First-principles data

BaSrZr2O6 in R3m was studied in PBEsol, where its formation energy equals -3.35 eV per atom.

Within r2SCAN+rVV10, Fr5CuBi2 in R-3m is found to have a formation energy of -0.38 eV per atom.

Within optB88-vdW, Ge2S2SeTe in P3m1 is found to have a formation energy of -0.17 eV per atom.

TaNbGe in Fmmm was studied in optB86b-vdW, where its formation energy equals -0.34 eV per atom.

Within PBEsol, Fe2NiGa in F-43m is found to have a formation energy of -0.19 eV per atom.

Within LDA, V2PtSi2 in Immm is found to have a formation energy of -0.51 eV per atom.

Within r2SCAN+U+rVV10, Bi2FeF8 in C2/m is found to have a formation energy of -2.57 eV per atom.

BaNi3 in R-3m was studied in r2SCAN+rVV10, where its formation energy equals 0.04 eV per atom.

Ta2CSi in Pmn21 was studied in vdW-DF3-opt2, where its formation energy equals -0.39 eV per atom.

Within r2SCAN+rVV10, SrMnC in P4/nmm is found to have a formation energy of -0.07 eV per atom.

Within HSE06, CuFeSb in P4/nmm (remark: doubtful: it includes the strain energy of another functional's geometry) is found to have a formation energy of -0.01 eV per atom.

Within r2SCAN, Na2ReI6 in P-31m (remark: not the ground state; doubtful: it includes the strain energy of another functional's geometry) is found to have a formation energy of -0.84 eV per atom.

Within r2SCAN, MnCr2VTe6 in P-31c is found to have a formation energy of -0.50 eV per atom.

Within PBEsol, MgCdZnSnS4 in I-4 is found to have a formation energy of -0.72 eV per atom.

Within r2SCAN+U, VWO4 in Pna21 is found to have a formation energy of -2.28 eV per atom.

Within r2SCAN+rVV10, Cs3CePm3S8 in R-3m is found to have a formation energy of -2.12 eV per atom.

CrMn6P4 in P-6m2 was studied in r2SCAN, where its formation energy equals -0.51 eV per atom.

Within r2SCAN+U, Na3Ni2HfO6 in C2/m is found to have a formation energy of -2.07 eV per atom.

Within PBEsol, ScAl2P6 in P6/mmm is found to have a formation energy of -0.03 eV per atom.

Within r2SCAN, Mg8Sn3Ge in Pm-3m is found to have a formation energy of -0.27 eV per atom.

Within SCAN+rVV10, Sr2Cu2ZrSe5 in C2/m (remark: doubtful: it includes the strain energy of another functional's geometry) is found to have a formation energy of -1.44 eV per atom.

Within TM, MgAl2ZrO6 in P-3m1 is found to have a formation energy of -2.98 eV per atom.

BaZnGe3 in I4mm was studied in MACE-MPA-0 (machine-learned potential), where its formation energy equals -0.32 eV per atom.

CdHg3Se3Te in Amm2 was studied in PBEsol, where its formation energy equals -0.26 eV per atom.

Na2LiInBr4 in Cmcm was studied in r2SCAN+rVV10, where its formation energy equals -1.48 eV per atom.

Within r2SCAN, YAgGa in Imm2 is found to have a formation energy of -0.57 eV per atom.

Within rVV10, C5H13Cl3N2Mn in P21 is found to have a formation energy of -0.41 eV per atom.

Within r2SCAN+rVV10, Ag2SiTeO6 in R3 is found to have a formation energy of -1.39 eV per atom.

Within r2SCAN+rVV10, Rb2YUSe4 in P2/m is found to have a formation energy of -1.82 eV per atom.

Ga2CrPuO8 in Cmmm was studied in r2SCAN+U, where its formation energy equals -2.19 eV per atom.

Within LDA, SrCaAuZn in Amm2 is found to have a formation energy of -0.52 eV per atom.

claudetite (arsenic trioxide) was studied in r2SCAN+D3, where its formation energy equals -1.28 eV per atom. Measurements on it find a formation enthalpy of -313 kcal/mol for As4O6 (monoclinic, 298 K).